DFT results

| Crystal | Symmetry | Case | Theory | Result |
|---|---|---|---|---|
| ordered Ge0.5Si3.5C | R3m | under biaxial strain of -3% in the (0001) plane | PBEsol | average DOS within approximately ±0.2 eV of the Fermi level 0.184 states/eV per atom; strain-induced change in total energy 15.11 meV/atom; average in-plane stress (tensile positive) -4.625 GPa |
| Fe2Pt2PdNi2 intermetallic | C2/m | - | BEEF-vdW | average DOS within approximately ±0.2 eV of the Fermi level 0.847 states/eV per atom; spin polarisation of the electronic states near the Fermi level -60.65 %; largest local magnetic moment (spin contribution) 2.879 Bohr magnetons |
| LaRuSn3 | I4mm | - | LDA | average DOS within approximately ±0.2 eV of the Fermi level 0.435 states/eV per atom |
| iridium boride (IrB) | P63/mmc | - | HSE06 | average DOS within approximately ±0.2 eV of the Fermi level 0.112 states/eV per atom |